Computed values

| formula | symmetry | functional | remark | result |
|---|---|---|---|---|
| TaN | P63mc, #186 | GGA-PBEsol | - | conventional cell volume 51.10 Å³; number of atoms in the cell 4; volume per atom 12.77 Å³ |
| Ba2GeP2 | P21/c | r2SCAN+rVV10 | - | conventional cell volume 588.2 Å³; number of atoms in the cell 20; volume per atom 29.41 Å³ |
| CsCoBr3 | P63/mmc, #194 | r2SCAN+rVV10 | - | conventional cell volume 300.6 Å³; number of formula units Z 2 |
| SiPCl | Ima2, #46 | PET-MAD-S 1.6+D3(BJ) (machine-learned potential) | doubtful: it relaxed to a cell whose proportions differ from the given one's by over 8% | conventional cell volume 308.9 Å³; number of atoms in the cell 12 |
| La6Rh2PtN | R3, #146 | r²SCAN | - | conventional cell volume (hexagonal axes) 845.4 Å³; number of formula units Z 3; volume per atom 28.18 Å³ |
| Ni11CuIn2AlTe2 | I4mm | r²SCAN | - | conventional cell volume (Z = 2) 468.5 Å³ |
| NbPtAg3Pd | P1, #1 | r²SCAN | - | conventional cell volume 197.4 Å³; number of atoms in the cell 12 |
| C5H4ClN2O2Rh | P21/c | r2SCAN+rVV10 | - | conventional cell volume 762.6 Å³; number of atoms in the cell 60; volume per atom 12.71 Å³ |